Simulation summary

| Crystal | Space group | Method | Result |
|---|---|---|---|
| trigonal Ca1 Co2 Y4 | P3̄m1 | r²SCAN | cell volume V (Z = 1) 202.1 Å³ |
| trigonal Nb1 S1 Se5 Sn2 | P3m1 | r2SCAN+D3(BJ) | cell volume V 217.8 Å³; number of formula units Z 1 |
| orthorhombic Ga2 O4 Sr1 | Pnma | MACE-MPA-0 (machine-learned potential) | cell volume V (Z = 4) 319.5 Å³ |
| tetragonal Co1 Mg2 Sc1 | P4mm | r²SCAN | cell volume V (4 atoms) 76.40 Å³; volume per atom 19.10 Å³ |
| tetragonal Ag5 La2 Li1 Y4 | I4/mmm | BEEF-vdW | cell volume V 621.7 Å³; number of atoms in the cell 24 |
| RuRh2Zn | I-4m2 | HSE06 | cell volume V 107.5 Å³; number of atoms in the cell 8 |
| chalcopyrite CdGeAs₂ | - | PBEsol | cell volume V 401.1 Å³; number of formula units Z 4 |
| monoclinic Cl2 Pb1 | P2₁/m | PBEsol | cell volume V (Z = 2) 173.0 Å³ |
| monoclinic Cl8 Hg1 Mn4 | C2/m | r2SCAN+U | cell volume V (26 atoms) 634.7 Å³ |
| orthorhombic B2 Cu1 Ir2 Sc1 | Cmmm | r²SCAN | cell volume V 148.3 Å³; number of formula units Z 2 |
| tetragonal C2 K2 | I4₁/acd | r²SCAN | cell volume V 841.3 Å³; number of atoms in the cell 32 |
| tetragonal Ge1 O8 Sn1 Zr2 | I4̄2m | r²SCAN | cell volume V 262.0 Å³; number of formula units Z 2 |
| orthorhombic Cd1 P2 Si1 | Pmc2₁ | r2SCAN+rVV10 | cell volume V (Z = 2) 168.8 Å³ |
| LaPtSb | P63mc | rSCAN | cell volume V (Z = 2) 152.6 Å³; volume per atom 25.43 Å³ |
| trigonal Al6 Co1 Cu3 | P3m1 | r²SCAN | cell volume V (10 atoms) 141.8 Å³ |
| Li3CeNp2S6 | C2/m | r²SCAN | cell volume V (Z = 2) 528.0 Å³ |
| monoclinic Pt1 Te4 Ti1 | P2/m | rev-vdW-DF2 | cell volume V 159.9 Å³; number of atoms in the cell 6 |
| monoclinic Al3 Mg3 O2 S1 Sb3 | Cm | HSE06 | cell volume V (24 atoms) 533.6 Å³ |
| Ta3Mn8Si | P3m1 | r²SCAN | cell volume V (12 atoms) 161.8 Å³ |
| rutile CoF₂ | - | vdW-DF-cx | cell volume V (6 atoms) 69.24 Å³ |
| trigonal Al3 Rh2 Ru1 | P3̄m1 | HISS | cell volume V (Z = 1) 77.33 Å³ |
| trigonal As3 B6 N1 P2 | P3m1 | r²SCAN | cell volume V 141.4 Å³; number of atoms in the cell 12 |
| tetragonal Al1 N5 Sc4 | I4/mmm | PBEsol | cell volume V 214.2 Å³; number of formula units Z 2 |
| rhombohedral B2 Ga2 In3 P7 | R3m | r²SCAN | cell volume V (hexagonal axes, 42 atoms) 842.9 Å³; volume per atom 20.07 Å³ |
| MnAgCuAl | F-43m | PET-OMat-S (machine-learned potential) | cell volume V 235.0 Å³; number of atoms in the cell 16 |
| orthorhombic Cd1 S1 Se2 Te1 Zn3 | Pmm2 | Stillinger-Weber (force field) | cell volume V 197.8 Å³; number of atoms in the cell 8 |
| cubic Cs2 F6 Rb1 Rh1 | Fm3̄m | r²SCAN | cell volume V (Z = 4) 791.6 Å³ |
| KTl2GaI4 | P2/m | r2SCAN+rVV10 | cell volume V (Z = 1) 323.3 Å³ |
| La2GaAl5 | Amm2 | PBEsol | cell volume V 344.4 Å³; number of formula units Z 2 |
| orthorhombic Ag1 Na1 Rb2 Se4 Ti1 | C222 | r2SCAN+D3(BJ)-ATM | cell volume V 553.5 Å³; number of formula units Z 2; volume per atom 30.75 Å³ |
| triclinic Br1 I5 Pd2 | P1̄ | r2SCAN+rVV10 | cell volume V 489.9 Å³; number of atoms in the cell 16; volume per atom 30.62 Å³ |
| trigonal Al1 Au4 Ga3 O8 | P3̄m1 | MACE-MPA-0 (machine-learned potential) | cell volume V 197.3 Å³; number of atoms in the cell 16 |